Computed values

Ta₂Si₂O₈(SO₄) (#9) by HSE -> calculated min. direct gap 5.64 eV, calculated band gap including spin-orbit coupling 5.49 eV, calculated direct band gap with SOC 5.53 eV
SrLaTcN₄ (#11) by HSE -> calculated band gap E_g 2.9 eV
(1 0 0)-oriented Ti₂W₂CN surface (#119), 8.4-Å-thick slab by r²SCAN+SOC -> electron work function 3.9 eV
Bi₃In₄S₁₀ (#2), chlorine at the sulfur position, 2i, frac. coords. 0.38 0.46 0.67, growth conditions minimizing the defect's E_form by r²SCAN with HSE06 band edges (remark: further charges may be stable) -> defect formation enthalpy with the Fermi energy at midgap 0.09 eV
(213̄0)-oriented Ta₂Mn₃Ru surface (#194) by r²SCAN -> surface energy 2.6 J/m²
Xe(111) on hexagonal Si₃N₄(0001), fit 2 by r²SCAN+rVV10 with HSE06 band edges -> valence band offset E_v(Xe) − E_v(Si₃N₄) -2.38 eV, conduction band offset E_c(Xe) − E_c(Si₃N₄) -1.20 eV
SnCdTe₂ (#156) by PBE0-1/3 -> calculated band gap E_g 1.4 eV
amorphous Si₆₄C₂₉O₇ (mass density 2.610 g cm⁻³) by r²SCAN+rVV10 (remark: a learned potential made the glass) -> κ_min (Cahill-Pohl, 300 K) 1.4 W/(m K), high-temperature k_min from the Cahill model 1.8 W/(m K), longitudinal speed of sound 8.81 km s⁻¹, transverse speed of sound 5.38 km s⁻¹
Pd₂CoNiSb₈ (#2), (001) biaxial strain, ε = +1.5% by GGA-PBEsol -> average volume per atom 21 Å^3/atom
USbSe₄ (#12) by r²SCAN+rVV10 -> U 6d orbital occupancy per atom 2.6, U 5f orbital occupancy per atom 2.8, occupied U 5f band center relative to the valence band maximum -1.02 eV, Sb 5s orbital occupancy per atom 1.9, occupied Sb 5s band center relative to the valence band maximum -8.00 eV, Sb 5p orbital occupancy per atom 2.3
LaAgSi (#109) by MACE-MPA-0 (machine-learned potential) -> elastic stiffness constant C44 29.74 GPa, ν_VRH 0.288, longitudinal sound velocity v_l (polycrystalline) 4.032 km s⁻¹, transverse wave speed c_T in a polycrystalline solid 2.200 km s⁻¹, Debye temperature (elastic) 252.7 K
CdBeS₂ (#115), holes by HSE06 + SOC -> thermopower at 300 K for a doping level of 1e+18 cm⁻³ 534 uV/K, thermopower at 300 K for a doping level of 1e+19 cm⁻³ 340 uV/K, thermopower at 300 K for a doping level of 1e+20 cm⁻³ 167 uV/K, thermopower at 300 K for a doping level of 1e+21 cm⁻³ 49 uV/K